DFT results

ordered CdTe₀.₈Se₀.₂ (space group P3m1, no. 156) by r²SCAN+rVV10 (remark: or more) → mh* along the heaviest direction 50 m0